DFT results

When trigonal Ta₃TiC₂Ge₂ (P3m1) is calculated with HSEsol, the conventional cell volume (8 atoms) is 108.6 Å³.